- monoclinic KTlCN2 in No. 8: HSE06 calculated least direct gap 3.22 eV
- triclinic C5H2NBrCl4 in No. 1, spin polarisation off: r2SCAN+D4 calculated least direct gap 3.33 eV
- hexagonal MgBeSi2C3 in No. 194: r²SCAN calculated least direct gap 3.27 eV
- β-MgCl2 in P-3m1: HSE06 calculated least direct gap 6.92 eV; vs lab value: MgCl2 (R-3m): band gap = 9.2 eV
- orthorhombic aluminum selenide Al2Se3 in No. 36: HSEsol calculated least direct gap 3.09 eV, density 4.18 g/cm³, energy above competing phases 23 meV/atom; vs lab value: Al2Se3 (wurtzite, P63mc): band gap = 3.1 eV (298 K); Al2Se3 (α): density = 3.91 g/cm³
- tetragonal rubidium nickel phosphide Rb2NiP2 in No. 139: HSE06 calculated least direct gap 0.65 eV
- triclinic cesium gallium tin sulfide CsGaSn2S6 in No. 1: HSE06 calculated least direct gap 3.15 eV
- triclinic palladium platinum sulfide Pd2PtS6 in No. 2: HSE06+D3 calculated least direct gap 1.68 eV, density 6.09 g/cm³, energy above competing phases 33 meV/atom